Computed values

Ba₅RhAu₂(010) [Pbam], t_film = 13.4 Å / r2SCAN+SOC (remark: doubtful: it includes the strain energy of another functional's geometry) / γ_surf 0.26 J/m2
BaBiS₂F(100) [P4/nmm], t_film = 10.5 Å / DFT-HSE06 / γ_surf 0.50 J/m2
CsN₃O₄(100) [Pca2₁], O termination above Cs and N / DFT-r2SCAN / γ_surf 0.14 J/m2
BaY₂F₈(112) [I222] / DFT-r2SCAN / γ_surf 0.50 J/m2
eta-Nb₃Fe₃N(111) [Fd-3m] / DFT-r2SCAN / γ_surf 2.39 J/m2
Ba₄TiIr₂O₁₂(0001) [P6₃mc] / DFT-r2SCAN (remark: may be polar) / γ_surf 0.70 J/m2
Cd₂Ge₂AsP₃(10-1) [C2] / DFT-r2SCAN / γ_surf 0.77 J/m2
LaP₃O₉(011) [C222₁] / r2SCAN+rVV10 / γ_surf 0.81 J/m2
L12 MgAg₃(111) / DFT-r2SCAN / γ_surf 0.93 J/m2
InAl₂P₃(100) [Cmc2₁] / DFT-r2SCAN / γ_surf 0.82 J/m2
rhombohedral GaF₃(11-26) / DFT-r2SCAN / γ_surf 0.89 J/m2
KPd₂O₃(0001) [R-3m] / DFT-r2SCAN / γ_surf 0.43 J/m2
MgSnAsP(102) [I2₁2₁2₁] / r2SCAN+rVV10 / γ_surf 0.85 J/m2
theta-Ni₂Si(0001), spin polarisation off / DFT-r2SCAN / γ_surf 1.93 J/m2
Ta₅Nb₂Co₆(10-11) [R-3m], t_film = 12.6 Å / DFT-r2SCAN / γ_surf 3.15 J/m2
Cr6GaGe [Pm-3], (201) surface / DFT-r2SCAN / γ_surf 1.63 J/m2
Ti(010) [Cmcm], Ti termination above Ti and Ti / DFT-r2SCAN / γ_surf 2.21 J/m2; vs lab value: Ti (phase not stated): mean surface energy 1.7 J/m² (high temperature, printed temperature unit doubtful)
LuScPtB₃C₃Bi(01-18) [R3] / DFT-r2SCAN / γ_surf 1.56 J/m2
Ba₄NdIr₃O₁₂(11-1) [C2/m] / DFT-r2SCAN / γ_surf 0.94 J/m2
La₃Si₆N₁₁(110) [P4bm], half a plane of La termination above 2 N / DFT-r2SCAN / γ_surf 2.15 J/m2
InAlS₃(20-21) [P6₁] / DFT-r2SCAN (remark: may be polar) / γ_surf 0.56 J/m2
Ti₆Ru₅OsP₆(101) [Amm2] / r2SCAN+rVV10 / γ_surf 2.05 J/m2
CaMn₄O₅(01-2) [P-1] / r2SCAN+U / γ_surf 0.78 J/m2
Ag2GeTeS2 [Imm2], (121) surface / DFT-r2SCAN / γ_surf 0.32 J/m2